monoclinic BGaH$_3$NaO$_{10}$P$_2$ in C2/c, free carriers (electrons) by HSE06 with spin–orbit coupling => Seebeck coefficient at 600 K and a carrier concentration of 1e+18 cm⁻³ -497 μV/K, Seebeck coefficient at 600 K and a carrier concentration of 1e+19 cm⁻³ -302 μV/K, Seebeck coefficient at 600 K and a carrier concentration of 1e+20 cm⁻³ -127 μV/K
monoclinic As$_3$O$_9$Y in Cc, free carriers (electrons) by HSE06 with spin–orbit coupling => Seebeck coefficient at 600 K and a carrier concentration of 1e+18 cm⁻³ -520 μV/K, Seebeck coefficient at 600 K and a carrier concentration of 1e+19 cm⁻³ -323 μV/K, Seebeck coefficient at 600 K and a carrier concentration of 1e+20 cm⁻³ -144 μV/K
K2TiSi6O15 in P-1, holes by HSE06 with spin–orbit coupling => Seebeck coefficient at 600 K and a carrier concentration of 1e+18 cm⁻³ 754 μV/K, Seebeck coefficient at 600 K and a carrier concentration of 1e+19 cm⁻³ 555 μV/K, Seebeck coefficient at 600 K and a carrier concentration of 1e+20 cm⁻³ 356 μV/K, Seebeck coefficient at 600 K and a carrier concentration of 1e+21 cm⁻³ 153 μV/K
triclinic BaP$_{10}$Si$_7$ in P1, free carriers (electrons) by r²SCAN with spin–orbit coupling (remark: The undoped crystal's own electrons and holes change the coefficient by 10 μV/K or more up to 10¹⁸ per cm³ at 900 K, and the second set's often at heavier doping and lower temperature too. Those values hang on the gap, and on giving electrons and holes the same relaxation time. r2SCAN usually makes a gap too narrow. HSE06 gives these bands a gap of 1.38 eV) => Seebeck coefficient at 600 K and a carrier concentration of 1e+18 cm⁻³ -560 μV/K, Seebeck coefficient at 600 K and a carrier concentration of 1e+19 cm⁻³ -366 μV/K, Seebeck coefficient at 600 K and a carrier concentration of 1e+20 cm⁻³ -196 μV/K, Seebeck coefficient at 600 K and a carrier concentration of 1e+21 cm⁻³ -74 μV/K
NaCl-type praseodymium phosphide, free carriers (electrons) by r²SCAN with spin–orbit coupling (remark: The undoped crystal's own electrons and holes change the coefficient by 10 μV/K or more up to 10²⁰ per cm³ at 300 K, up to 10²⁰ at 600 K and up to 10²⁰ at 900 K, and the second set's often at heavier doping and lower temperature too. Those values hang on the overlap, and on giving electrons and holes the same relaxation time. r2SCAN can close a real gap. In the DFT code and without spin-orbit coupling, HSE06 gives these bands no gap) => Seebeck coefficient at 600 K and a carrier concentration of 1e+18 cm⁻³ -8 μV/K, Seebeck coefficient at 600 K and a carrier concentration of 1e+19 cm⁻³ -9 μV/K, Seebeck coefficient at 600 K and a carrier concentration of 1e+20 cm⁻³ -15 μV/K, Seebeck coefficient at 600 K and a carrier concentration of 1e+21 cm⁻³ -35 μV/K
post-perovskite magnesium metagermanate, free carriers (electrons) by HSE06 with spin–orbit coupling => Seebeck coefficient at 600 K and a carrier concentration of 1e+18 cm⁻³ -434 μV/K, Seebeck coefficient at 600 K and a carrier concentration of 1e+19 cm⁻³ -241 μV/K, Seebeck coefficient at 600 K and a carrier concentration of 1e+20 cm⁻³ -86 μV/K
orthorhombic cadmium(II) sulfate in Cmcm, mobile holes (h⁺) by r²SCAN with spin–orbit coupling => Seebeck coefficient at 600 K and a carrier concentration of 1e+18 cm⁻³ 719 μV/K, Seebeck coefficient at 600 K and a carrier concentration of 1e+19 cm⁻³ 522 μV/K, Seebeck coefficient at 600 K and a carrier concentration of 1e+20 cm⁻³ 329 μV/K, Seebeck coefficient at 600 K and a carrier concentration of 1e+21 cm⁻³ 164 μV/K
triclinic BiO$_5$SrV in P$\bar{1}$, mobile holes (h⁺) by r²SCAN with spin–orbit coupling => Seebeck coefficient at 600 K and a carrier concentration of 1e+18 cm⁻³ 722 μV/K, Seebeck coefficient at 600 K and a carrier concentration of 1e+19 cm⁻³ 524 μV/K, Seebeck coefficient at 600 K and a carrier concentration of 1e+20 cm⁻³ 327 μV/K, Seebeck coefficient at 600 K and a carrier concentration of 1e+21 cm⁻³ 136 μV/K